Computed values

Formula, Symmetry, Functional, Cell volume (9 atoms) [Å³]
Zr2NbZn6, P6/mmm, r²SCAN, 147.4